hexagonal Ti(0001)/monoclinic Ga₄GeO₈(201̄) by r2SCAN+rVV10 (remark: this method failed a lab check: work of separation) => W_sep 3.96 J m⁻²
HfGa₂Al₆ [C2/m] by r²SCAN => width of the hyperbolic region 0.00 eV, mean interband ε″ (800–2500 nm) 74
YAgSnS3 [P21/m] by HSE06 => theoretical smallest direct band-gap energy Eg,dir 1.90 eV, theoretical energy gap including spin-orbit interaction 1.86 eV, theoretical SOC-corrected minimum direct gap 1.88 eV
Hf₂ZrCu₆ [P6/mmm] by r²SCAN => Hf 5d electron count per atom (filled states) 3.4, occupied Hf 5d band centre relative to EF -2.44 eV, Zr 4d electron count per atom (filled states) 3.4, occupied Zr 4d band centre relative to EF -2.19 eV, Cu 3d electron count per atom (filled states) 9.7, occupied Cu 3d band centre relative to EF -3.37 eV
Y2UN3 [Immm] by r²SCAN => shortest U–N distance 2.39 Å, shortest Y–N distance 2.45 Å
Ba₆PdCu(101̄1) surface [P3̄1c], top layer Ba, then Ba, Ba and Pd by r²SCAN => WF 2.28 eV
PtGaO4 [I41md], at 300 K by r²SCAN => frequency below which phonons contribute 50% of κL 83 cm-1, frequency below which phonons contribute 90% of κL 186 cm-1
tetragonal ZnF₂(101) on a tetragonal MnF₂(101) substrate by r2SCAN+rVV10 with HSE06 band edges => valence band offset ΔEv (positive if lower in MnF₂) -2.29 eV, conduction band offset ΔEc (positive if lower in MnF₂) -0.956 eV
CdHgZn3S5 [Imm2], on the lattice of CdHgZn3Se5 by LDA => theoretical minimum direct energy gap 0.570 eV
Ba₃Pt₂Bi₄ [C2/m] by r2SCAN+rVV10 => density of electronic states at εF 0.24 per eV per atom
P-3m1 ThCu2P2(0001) on R3m InSe(0001) by r2SCAN+rVV10 => W_sep 0.663 J m⁻², shortest interatomic distance across the interface 2.52 Å, interface dipole potential step ΔV 0.443 eV
NaCu₃Os₄O₁₂ [Im3̄] by r2SCAN+U => highest magnetic moment on any atom 0.91 μB, volume magnetization μ0M 0.00 T, absolute spin polarisation at the Fermi level 0.00 %, energy of the lowest non-ferromagnetic order relative to the ferromagnetic state -22.3 meV per magnetic atom
Mg5Pd [P4/mmm] by r²SCAN => c-axis resistivity–mean free path product 12.49 10⁻¹⁶ Ω m²
GaAlP₂ [P4̄m2] by r²SCAN => vibrational Helmholtz energy A_vib at 50 K 52 meV atom⁻¹, vibrational Helmholtz energy A_vib at 100 K 50 meV atom⁻¹, vibrational Helmholtz energy A_vib at 200 K 39 meV atom⁻¹, vibrational Helmholtz energy A_vib at 298 K 20 meV atom⁻¹, vibrational Helmholtz energy A_vib at 600 K -79 meV atom⁻¹, vibrational Helmholtz energy A_vib at 1000 K -268 meV atom⁻¹
Fd-3m ZnAl2O4(100) on Fd-3m Si(110), fit 3 by r2SCAN+rVV10 => shortest interatomic distance across the interface 1.68 Å, interface dipole potential step ΔV 1.02 eV
Mn₃Ni₁₂In [P4/mmm] by r²SCAN => intraband plasma frequency 4.44 eV, root-mean-square Fermi velocity 4.27 ×10⁵ m/s, ρλ 12.6 ×10⁻¹⁶ Ω m², ωp,min 3.88 eV, highest plasma frequency ωp in any direction 4.70 eV, best-axis ρλ 10.8 ×10⁻¹⁶ Ω m²
Cs₄BeBiAs [P2₁/m], temperature: 300 by r2SCAN+rVV10 => κph ∥ c (300 K, BTE, r2SCAN) 0.46 W/mK
KAlH₄ [Pnma] by r²SCAN => cv at 298 K 1.20 J/(g K)
Ag₂ScAlTe₄ [I4̄] by r²SCAN => powder SHG coefficient 67.7 pm/V, largest nonlinear optical coefficient d with fundamental and second harmonic polarised in the same direction 92.5 pm/V, Miller's delta 0.224 pm/V
NiAu₃Bi₈ [R3̄] by r2SCAN+rVV10 => bare Drude plasma energy 4.84 eV, minimum principal-axis bare plasma energy ħω_p,min 4.77 eV, first (lowest) plasmon energy 14.30 eV, localised surface plasmon Q factor (−ε1/ε2) for 633 nm light 0.43, total solar absorptance of an opaque surface 30 %, T_vis of a 10 nm film 14 %
Sr₂Ni₂GeN [Immm] by r²SCAN => magnetic moment per atom 0.19 μ_B/atom
VPt₉Al₂ [P4/mmm] by r²SCAN => volume magnetization μ0M 0.062 T, spin polarisation P(EF) 15 %
YbPt₂B [P6₂22] by r²SCAN => EFG Vzz (B) 0.98 ×10²¹ V/m², quadrupole asymmetry parameter for boron 0.72, modulus of the boron nuclear quadrupole coupling e²Qq/h 0.960 MHz, highest B NQR frequency 0.520 MHz
ZrTiPd [Cmcm] by r²SCAN => mean atomic volume 18.1 Å³ per atom
Rb2GeOSeS [C2/m] by r2SCAN+rVV10 => energy offset between the first and second valence bands 0.00 eV
Mg₂AlSi₂ [Immm], under uniaxial strain of +0.8% in the [010] direction by HSE06 => near-Fermi-level density of states (DOS, window half-width ≈ 0.2 eV) 0.285 states/eV per atom, elastic strain energy 0.492 meV atom⁻¹, axial stress under uniaxial loading (tensile positive) 1.257 GPa
Hf₂Pt₉Ge [P4/mmm] by r²SCAN => formation enthalpy -0.84 eV atom⁻¹
NiPt₂ [Pnma] by r²SCAN => mean atomic volume 14.0 Å³ per atom
La₆TaO₁₂ [R3̄] by r²SCAN => EFG Vzz (La) -12.0 ×10²¹ V/m², quadrupole asymmetry parameter for lanthanum 0.86, modulus of the lanthanum nuclear quadrupole coupling e²Qq/h 59.7 MHz, highest La NQR frequency 11.8 MHz, EFG Vzz (Ta) 21.7 ×10²¹ V/m², quadrupole asymmetry parameter for tantalum 0.00
Zr₂GaBi₃ [P4̄m2] by r²SCAN => DOS at the Fermi level (SOC included) 0.32 per eV per atom
Sr₂Eu₂Sb₂O [I4/mmm] by r2SCAN+rVV10 => shortest Eu–O distance 2.44 Å, shortest Sr–O distance 2.87 Å, shortest Sr–Sb distance 3.36 Å
Ca2ZrTiSi2O10 [P-1], electrons by r2SCAN + SOC (remark: The electrons are so heavy that they may hop rather than move in bands, which the calculation assumes) => 600 K Seebeck coefficient when doped to 1e+18 carriers per cubic centimeter -778 μV K⁻¹, 600 K Seebeck coefficient when doped to 1e+19 carriers per cubic centimeter -579 μV K⁻¹, 600 K Seebeck coefficient when doped to 1e+20 carriers per cubic centimeter -380 μV K⁻¹, 600 K Seebeck coefficient when doped to 1e+21 carriers per cubic centimeter -174 μV K⁻¹